First-principles data

With an index that was given by hand, we obtain for CaLa<sub>2</sub>C (space group No. 164) (gap: HSE06) (remark: with an index that was given by hand) a two-pitch best-focus delta of the mask of 14.7 nm, a thickness for OD 3 at 193 nm of 70 nm, a dense L/S contrast of the mask of 94.0 %, an optical constant n of the film at a wavelength of 193 nm of 0.92 and a k (film, λ = 193 nm) of 1.62.